Computed values

According to r2SCAN, Ca$_{5}$Pd$_{2}$Ge (I4/mcm) has a ρλ product along the least favorable axis of 33.1 ×10⁻¹⁶ Ω m² and a charge-current spin polarization P$_{j}$ of -3 %.
According to r2SCAN, NiPd$_{5}$Al$_{6}$ (Immm) has a ρλ product along the least favorable axis of 10.5 ×10⁻¹⁶ Ω m².